Nb4SnC2Se (P-6m2, hexagonal); r²SCAN; E above hull: 32 meV per atom; cohesive energy (E_coh): 6.47 eV per atom; D(EF): 0.39 per eV per atom; bare electronic specific heat coefficient γ: 7.36 mJ/(mol K²); crystal density: 8.01 g cm⁻³; ΔHf (incl. SOC): -0.630 eV per atom